CaIrFeGe<sub>2</sub> in #119 was studied in DFT (LDA), where its magnetic moment equals 0.1 μB per atom.
KZr2Ir2Pt2AlAs2 in R-3m was studied in DFT-r2SCAN, where its magnetic moment equals 0.0 μB per atom.
Within DFT-r2SCAN, La<sub>2</sub>MnPd<sub>3</sub>Sn<sub>4</sub> in #115 is found to have a magnetic moment of 0.0 μB per atom.
KLiCuBr<sub>4</sub> in #2 was studied in r²SCAN+rVV10, where its magnetic moment equals 0.0 μB per atom.
Within r²SCAN+rVV10, Hg<sub>2</sub>TiTe<sub>4</sub> in #82 is found to have a magnetic moment of 0.0 μB per atom.
Within r²SCAN+rVV10, Zn<sub>4</sub>Te<sub>3</sub>Se in #215 is found to have a magnetic moment of 0.0 μB per atom.
BiMoS3 in P21 was studied in r²SCAN+rVV10, where its magnetic moment equals 0.0 μB per atom.
Within DFT-r2SCAN, Nb4VBe2Si in I4/mcm (remark: the magnetic order is undecided) is found to have a magnetic moment of 0.1 μB per atom.
Ba<sub>3</sub>NiO<sub>4</sub> in #55 was studied in DFT-r2SCAN, where its magnetic moment equals 0.0 μB per atom.
Within r²SCAN+rVV10, Cu<sub>2</sub>BeSnTe<sub>4</sub> in #82 is found to have a magnetic moment of 0.0 μB per atom.
Ca4NH5 in Immm was studied in r²SCAN+rVV10, where its magnetic moment equals 0.0 μB per atom.
Cr2OCl2 in Fddd was studied in r²SCAN+U, where its magnetic moment equals 0.0 μB per atom.
Within revPBE+D3, manganese bismuth telluride in #166 (remark: D3 may have made this false; in its own antiferromagnetic order) is found to have a magnetic moment of 0.0 μB per atom.
Within r²SCAN+U, BiW2O7 in P-1 is found to have a magnetic moment of 0.0 μB per atom.
Within DFT-r2SCAN, cubic barium plutonate is found to have a magnetic moment of 0.0 μB per atom.
Within DFT-r2SCAN, arsenic in #166 is found to have a magnetic moment of 0.0 μB per atom.
Mg<sub>2</sub>Ru<sub>5</sub>SiB<sub>2</sub> in #127 was studied in DFT-r2SCAN, where its magnetic moment equals 0.0 μB per atom.
BaCuSi in #198 was studied in rev-vdW-DF2, where its magnetic moment equals 0.0 μB per atom.
Within r²SCAN+U, La7Ni8AuO16(O2)8 in P1 is found to have a magnetic moment of 0.0 μB per atom.
Within AM05, double perovskite LiLa<sub>2</sub>RuO<sub>6</sub> is found to have a magnetic moment of 0.3 μB per atom.
Within HISS, Zr<sub>2</sub>VC in #194 is found to have a magnetic moment of 0.3 μB per atom.
AgBiCu<sub>2</sub>F<sub>8</sub> in #97 was studied in r²SCAN+U, where its magnetic moment equals 0.0 μB per atom.
Within DFT-r2SCAN, Co<sub>5</sub>PtNi<sub>2</sub> in #139 is found to have a magnetic moment of 1.4 μB per atom.
Within DFT-r2SCAN, YZr<sub>2</sub>Ag in #99 is found to have a magnetic moment of 0.2 μB per atom.